Computed values

r2SCAN+rVV10 run on Y4SiTe3 (Cmmm) finished: total magnetic moment per formula unit = 0.00 μB
r2SCAN+rVV10 run on Cr2TiSe6 (C2/m, No. 12) finished: total magnetic moment per formula unit = 4.91 μB
WC run on TiVO4 (Imm2, No. 44) finished: total magnetic moment per formula unit = 0.99 μB
DFT (PBE) run on NiRhGa3 (P3m1, No. 156) finished: total magnetic moment per formula unit = 0.00 μB
r2SCAN meta-GGA run on Ti3N (P63/mmc) finished: total magnetic moment per formula unit = 0.00 μB
r2SCAN meta-GGA run on Pb7Bi2Te10 (R-3m, No. 166) finished: total magnetic moment per formula unit = 0.00 μB
r2SCAN meta-GGA run on BaPtCdIn2 (I4mm) finished: total magnetic moment per formula unit = 0.00 μB
r2SCAN+rVV10 run on ZnI2 (P-3m1) finished: total magnetic moment per formula unit = 0.00 μB
r2SCAN meta-GGA run on Ti2SnO6 (P-31m, No. 162) finished: total magnetic moment per formula unit = 0.00 μB
WC run on V2ZnPd5 (I4/mmm, No. 139) (remark: another spin order may be lower) finished: total magnetic moment per formula unit = 4.29 μB
r2SCAN meta-GGA run on BiGaGe7O18 (P-1, No. 2) finished: total magnetic moment per formula unit = 0.00 μB
r2SCAN meta-GGA run on Mn3Fe4Pd (Fmmm, No. 69) finished: total magnetic moment per formula unit = 22.73 μB
r2SCAN meta-GGA run on Sr5Ni2Cr3O14 (C2/m) (remark: another spin order may be lower) finished: total magnetic moment per formula unit = 3.98 μB
TPSS run on triclinic CuWO4 (P-1, No. 2) (remark: other calculations of this phase find no net moment) finished: total magnetic moment per formula unit = 1.00 μB
DFT-LDA run on ScTiCu2 (P4/mmm) finished: total magnetic moment per formula unit = 0.46 μB
r2SCAN meta-GGA run on SrGaTcO5 (C2/c, No. 15) finished: total magnetic moment per formula unit = 0.00 μB
r2SCAN meta-GGA run on Li2ZnSiO4 (C222_1, No. 20) finished: total magnetic moment per formula unit = 0.00 μB
PBE+U run on ErNbC2 (R-3m, No. 166) (remark: another spin order may be lower) finished: total magnetic moment per formula unit = 2.99 μB
r2SCAN+U run on Rb4TiRuO6 (Amm2, No. 38) finished: total magnetic moment per formula unit = 0.00 μB
DFT (PBEsol) run on ZnMnTe2 (P-3m1, No. 164) (remark: not the ground state) finished: total magnetic moment per formula unit = 4.56 μB